DFT results

We ran GGA-PBE on PbBi2Te4 (I-4m2) and found that its unit cell volume (Z = 2) is 521.0 Å³ and its volume per atom is 37.22 Å³.

We ran GGA-PBEsol on Nb10MoW (C2/m) and found that its unit cell volume is 410.3 Å³, its number of formula units Z is 2 and its volume per atom is 17.10 Å³.